{"compound": "titanium molybdenum germanide TiMoGe4", "space_group": "Cmmm", "method": "DFT-r2SCAN", "reflectance (450 nm) [%]": 53, "reflectance (550 nm) [%]": 54, "reflectance (633 nm) [%]": 55, "reflectance (650 nm) [%]": 55}
{"compound": "lanthanum zinc aluminum selenide La3ZnAlSe7", "space_group": "P63", "method": "r²SCAN+rVV10", "elastic constant (C11) [GPa]": 97.2, "elastic constant (C12) [GPa]": 28.3, "elastic constant (C13) [GPa]": 43.8, "elastic constant (C33) [GPa]": 61.4, "elastic constant (C44) [GPa]": 28.4}
{"compound": "Co4PtIn5", "space_group": "P4/mmm", "method": "DFT-r2SCAN", "volume [Å³ per atom]": 16}
{"compound": "Ag4GeP10", "space_group": "R3m", "system": "temp. 300 K", "method": "DFT-r2SCAN", "cubic forces at classical thermal displacements percent of harmonic": 17, "four phonon percent of heat carrying phonons scattering": 12, "tunnelling percent of conductivity": 8}
{"compound": "silver cadmium aluminum sulfide AgCd2AlS4", "space_group": "I-42m", "method": "DFT-r2SCAN", "remark": "signs depend on the cell's orientation", "piezoelectric stress coefficient (e14) [C/m²]": -0.36, "piezoelectric stress coefficient (e36) [C/m²]": -0.23}
{"compound": "VWRh6", "space_group": "P4/mmm", "method": "DFT-PBEsol", "volume [Å³ per atom]": 14}
{"compound": "HfO8Si2Sn", "space_group": "C2/m", "method": "DFT-PBEsol", "static dielectric constant": 16}
{"compound": "amorphous WO3", "system": "F_O, site mean, εF = ε_VBM, chemical potentials taken from the total energies of the F2 and O2 molecules", "method": "DFT-HSE06", "remark": "this method failed its lab check; a learned potential made the glass", "formation energy (charge +1) [eV]": -3.73, "formation energy (charge 0) [eV]": -0.28}
{"compound": "nickel protactinium uranium sulfide NiPaU2S5", "space_group": "Cmc21", "method": "DFT-r2SCAN", "nearest neighbours (Ni–S) [Å]": 2.21, "nearest neighbours (Pa–S) [Å]": 2.67, "nearest neighbours (U–S) [Å]": 2.78}
{"compound": "FO2Sb", "space_group": "Cc", "method": "DFT-r2SCAN", "vibrational free energy (50 K) [meV/atom]": 69, "vibrational free energy (100 K) [meV/atom]": 67, "vibrational free energy (200 K) [meV/atom]": 59, "vibrational free energy (298 K) [meV/atom]": 43, "vibrational free energy (600 K) [meV/atom]": -42, "vibrational free energy (1000 K) [meV/atom]": -210}
{"compound": "rubidium uranium plutonium selenide Rb4U3PuSe8", "space_group": "R-3m", "method": "r²SCAN+rVV10", "plasma frequency [eV]": 0.42, "rms Fermi velocity [×10⁵ m/s]": 1.26, "resistivity times mean free path [×10⁻¹⁶ Ω m²]": 424, "lowest plasma frequency [eV]": 0.05, "highest plasma frequency [eV]": 0.52, "resistivity times mean free path along best axis [×10⁻¹⁶ Ω m²]": 284}
{"compound": "baddeleyite-type HfO2", "system": "Al_Hf-Al_Hf pair", "method": "DFT-HSE06", "metastable transition level above valence band (+1/0) [eV]": 0.22, "metastable transition level below conduction band (+1/0) [eV]": 5.46, "metastable transition level above valence band (0/-1) [eV]": 2.37, "metastable transition level below conduction band (0/-1) [eV]": 3.32, "metastable transition level above valence band (-1/-2) [eV]": 1.18, "metastable transition level below conduction band (-1/-2) [eV]": 4.50}
{"compound": "chalcopyrite ZnSiAs2", "space_group": "I-42d", "system": "(110) surface, ending in ZnSiAs2 over ZnSiAs2, from the bulk band edges", "method": "DFT-HSE06", "surface ionization energy [eV]": 5.4}
{"compound": "1T-PtTe2(0001)/TiO2(101) (I41/amd) Schottky contact", "method": "r²SCAN+rVV10 with HSE06 band edges", "remark": "this method failed a lab check: a barrier's change between two metals on one substrate", "electron barrier [eV]": 0.24, "hole barrier [eV]": 3.35}
{"compound": "Cl2F2FeK2", "space_group": "C2/m", "method": "r²SCAN+U", "energy above hull [meV/atom]": 0.0, "density [g/cm³]": 2.75}
{"compound": "MgCd4Se5", "space_group": "I-4", "system": "Al on Mg's site, in the growth that favours it most", "method": "r²SCAN+rVV10 with HSE06 band edges", "formation energy with Fermi level in mid gap [eV]": -0.68}
{"compound": "SrPdAuGe2", "space_group": "I-4m2", "method": "DFT-r2SCAN", "electrons per atom (filled shells, Ge 4p)": 3.2, "band centre from the Fermi level (filled shells, Ge 4p) [eV]": -3.18}
{"compound": "potassium holmium thulium sulfide K3HoTm2S6", "space_group": "C2/m", "method": "r²SCAN+rVV10", "electrons per atom (filled shells, K 3p)": 6.0, "band centre from the valence band top (filled shells, K 3p) [eV]": -12.81, "electrons per atom (filled shells, Ho 5d)": 1.8, "electrons per atom (filled shells, Tm 5d)": 1.8, "electrons per atom (filled shells, S 3p)": 4.9, "band centre from the valence band top (filled shells, S 3p) [eV]": -1.55}
{"compound": "La3Ag4In7 intermetallic", "space_group": "C2/m", "method": "DFT-r2SCAN", "plasma frequency [eV]": 3.15, "rms Fermi velocity [×10⁵ m/s]": 4.72, "resistivity times mean free path [×10⁻¹⁶ Ω m²]": 25.0, "lowest plasma frequency [eV]": 2.39, "highest plasma frequency [eV]": 3.70, "resistivity times mean free path along best axis [×10⁻¹⁶ Ω m²]": 17.9}
{"compound": "HfMo2Mn9", "space_group": "Cm", "method": "DFT-r2SCAN", "mean Bader charge (Hf) [e]": 1.47, "mean Bader charge (Mo) [e]": 0.15, "mean Bader charge (Mn) [e]": -0.20}
{"compound": "InGa2Sn2 intermetallic", "space_group": "P4/mbm", "method": "DFT-r2SCAN", "mean Bader basin volume (In) [Å³]": 26.8, "mean Bader basin volume (Ga) [Å³]": 20.3, "mean Bader basin volume (Sn) [Å³]": 25.9}
{"compound": "manganese tin telluride Mn2SnTe4", "space_group": "Cmmm", "method": "DFT-PBEsol", "remark": "not the ground state", "volume [Å³ per atom]": 26}
{"compound": "AgFeF5", "space_group": "C2/c", "method": "r²SCAN+U", "elastic constant (C46) [GPa]": -6.4}
{"compound": "TiRu2RhAl2", "space_group": "Cmmm", "method": "DFT-PBEsol", "bulk modulus [GPa]": 222}
{"compound": "barium yttrium indium oxide Ba2YInO5", "space_group": "Cmc21", "method": "DFT-r2SCAN", "energy above hull [meV/atom]": 41, "cohesive energy [eV/atom]": 5.58, "density [g/cm³]": 6.19}
{"compound": "monoclinic C5Nb6", "system": "Si as a dilute alloying solute", "method": "DFT-r2SCAN", "remark": "it replaces C; with a chemical potential of -1.19 eV for the replaced atom", "heat of solution from its element [eV]": 1.88}
{"compound": "cesium lutetium vanadium oxide Cs3LuV2O8", "space_group": "P21/m", "method": "DFT-r2SCAN", "nearest neighbours (V–O) [Å]": 1.66, "nearest neighbours (Lu–O) [Å]": 2.21, "nearest neighbours (Cs–O) [Å]": 2.93}
{"compound": "C3H7NO4", "space_group": "Pna21", "method": "r²SCAN+rVV10", "mean Bader basin volume (C) [Å³]": 7.0, "mean Bader basin volume (H) [Å³]": 4.8, "mean Bader basin volume (O) [Å³]": 16.2, "mean Bader basin volume (N) [Å³]": 6.6}
{"compound": "AgAlSeTe", "space_group": "I212121", "system": "Mg_Al, under the most favorable growth conditions for the defect", "method": "r²SCAN+rVV10 with HSE06 band edges", "formation energy with Fermi level at valence band top (charge 0) [eV]": 1.59, "formation energy with Fermi level at valence band top (charge -1) [eV]": 1.69}
{"compound": "delafossite AgO2Sc", "system": "H_i", "method": "DFT-HSE06", "transition level above valence band (+1/-1) [eV]": 2.56, "transition level below conduction band (+1/-1) [eV]": 0.96}
{"compound": "calcium technetium oxide Ca3TcO6", "space_group": "R-3", "method": "DFT-r2SCAN", "net magnetic moment [μB per atom]": 0.1}
{"compound": "O8SiZr3", "space_group": "I-42m", "system": "F_O, Wyckoff site 8i, x = 0.19, y = 0.19, z = 0.16", "method": "r²SCAN with HSE06 band edges", "remark": "further charges may be stable", "emission width at 300 K (hole capture at charge 0) [eV]": 0.63}